Computed values

According to r2SCAN, RuO2 in P42/mnm (-2.25% biaxial strain in the (001) plane, other dimensions held) has an average nearest-neighbor distance of 1.899 Å, a shortest Ru–neighbor distance in the first coordination shell of 1.899 Å and a distance from Ru to its farthest first-shell neighbor of 1.961 Å. At the PBEsol level, Ta2V in I4/mmm (at the lattice parameters of Ta2Nb) shows an average nearest-neighbor distance of 2.800 Å and a ⟨dNN⟩ (V site, 8-fold coordination) of 2.800 Å. At the PBEsol level, Y3Co2Zn(110) in P4/mmm (4.7 Å slab) shows an average nearest-neighbor distance of 2.523 Å, a height difference between the highest and lowest nuclei in the film of 2.796 Å and a shortest interatomic distance of 2.419 Å. At the HSE06 level, SnGe2SiSe8 in P-4 ((100) biaxial strain, ε∥ = +1%, ε⊥ = 0) shows an average nearest-neighbor distance of 2.345 Å, a shortest Ge–neighbor distance in the first coordination shell of 2.359 Å and a distance from Ge to its farthest first-shell neighbor of 2.385 Å. At the r2SCAN+D3(BJ) level, a sheet of Ni5AsTe2 in I4/mmm (2 layers) shows an average nearest-neighbor distance of 2.463 Å, a distance between the outermost atomic planes of 15.92 Å and an average spacing between neighboring layers of 9.354 Å. According to PBEsol, Ni4CoCu3O8 in R-3m (at the lattice parameters of Pd4CoCu3O8) has an average nearest-neighbor distance of 1.875 Å and a ⟨dNN⟩ (Ni site, 2-fold coordination) of 1.831 Å. At the PBEsol level, a (111) film of VRu3 (about 9 Å thick, with Ni for the outermost Ru) shows an average nearest-neighbor distance of 2.424 Å, a distance between the outermost atomic planes of 6.203 Å and a minimum distance d_min from a substitution site to any atom in the rest of the slab of 2.422 Å. At the r2SCAN level, Hf4WN4 in I4/m (+3.6% biaxial strain in the (100) plane, other dimensions held) shows an average nearest-neighbor distance of 2.213 Å, a shortest W–neighbor distance in the first coordination shell of 2.251 Å and a distance from W to its farthest first-shell neighbor of 2.329 Å. According to r2SCAN, SiGe4C in P3m1 (+2.25% strain along [1-100], no Poisson relaxation) has an average nearest-neighbor distance of 2.216 Å, a shortest C–neighbor distance in the first coordination shell of 1.990 Å and a distance from C to its farthest first-shell neighbor of 2.311 Å. At the r2SCAN level, HfCo4Zn2Ge in P4/mmm (on the lattice of HfRu4Zn2Ge) shows an average nearest-neighbor distance of 2.605 Å and a ⟨dNN⟩ (Co site, 14-fold coordination) of 2.821 Å. At the r2SCAN level, Ga4N3As in P3m1 (+3% biaxial strain in the (10-10) plane, other dimensions held) shows an average nearest-neighbor distance of 2.040 Å, a shortest Ga–neighbor distance in the first coordination shell of 1.975 Å and a distance from Ga to its farthest first-shell neighbor of 2.071 Å. At the r2SCAN level, Ag2Al(100) in C2/c (14.2 Å slab) shows an average nearest-neighbor distance of 2.724 Å, a height difference between the highest and lowest nuclei in the film of 12.88 Å and a shortest interatomic distance of 2.670 Å. According to PBEsol, Mn2AgAl3 in P4/mmm (-4.5% strain along [001], no Poisson relaxation) has an average nearest-neighbor distance of 2.548 Å, a shortest Mn–neighbor distance in the first coordination shell of 2.498 Å and a distance from Mn to its farthest first-shell neighbor of 2.775 Å. According to r2SCAN, Ba2CdH6 in Fm-3m (on the lattice of Ba2MgH6) has an average nearest-neighbor distance of 2.179 Å and a ⟨dNN⟩ (Cd site, 6-fold coordination) of 1.984 Å. At the r2SCAN level, BaPt3(11-20) in R-3m (4.5 Å slab) shows an average nearest-neighbor distance of 2.696 Å, a height difference between the highest and lowest nuclei in the film of 2.253 Å and a shortest interatomic distance of 2.603 Å. At the r2SCAN level, BaMg2PtAu(100) in I4mm (8.7 Å slab) shows an average nearest-neighbor distance of 2.782 Å, a height difference between the highest and lowest nuclei in the film of 6.603 Å and a shortest interatomic distance of 2.590 Å. According to PBEsol, MnIr2Al3 in P4/mmm ((110) biaxial strain, ε∥ = -3.6%, ε⊥ = 0) has an average nearest-neighbor distance of 2.455 Å, a shortest Al–neighbor distance in the first coordination shell of 2.419 Å and a distance from Al to its farthest first-shell neighbor of 2.977 Å. At the r2SCAN level, ZrV2N3 in R32 (on the lattice of ZrNb2N3) shows an average nearest-neighbor distance of 2.194 Å and a ⟨dNN⟩ (V site, 6-fold coordination) of 2.204 Å. According to r2SCAN, Ni3Si4 in C2/m (+2.4% biaxial strain in the (010) plane, other dimensions held) has an average nearest-neighbor distance of 2.341 Å, a shortest Ni–neighbor distance in the first coordination shell of 2.317 Å and a distance from Ni to its farthest first-shell neighbor of 2.539 Å. According to r2SCAN, InPd4Sb3(010) in Imm2 (16.8 Å slab) has an average nearest-neighbor distance of 2.682 Å, a height difference between the highest and lowest nuclei in the film of 16.57 Å and a shortest interatomic distance of 2.596 Å. According to PBEsol, CdCN2(110) in I-42d (6.9 Å slab) has an average nearest-neighbor distance of 1.448 Å, a height difference between the highest and lowest nuclei in the film of 5.190 Å and a shortest interatomic distance of 1.201 Å. At the PBEsol level, CeCdPO in R-3m (on the lattice of CeZnPO) shows an average nearest-neighbor distance of 2.363 Å and a ⟨dNN⟩ (Cd site, 4-fold coordination) of 2.557 Å. According to r2SCAN, Y3Ru2Au in P4/mmm (+3% strain along [100], no Poisson relaxation) has an average nearest-neighbor distance of 2.982 Å, a shortest Y–neighbor distance in the first coordination shell of 2.937 Å and a distance from Y to its farthest first-shell neighbor of 3.542 Å. At the PBEsol level, NaInAs in C2/m ((001) biaxial strain, ε∥ = +1%, ε⊥ = 0) shows an average nearest-neighbor distance of 2.817 Å, a shortest In–neighbor distance in the first coordination shell of 2.715 Å and a distance from In to its farthest first-shell neighbor of 2.884 Å.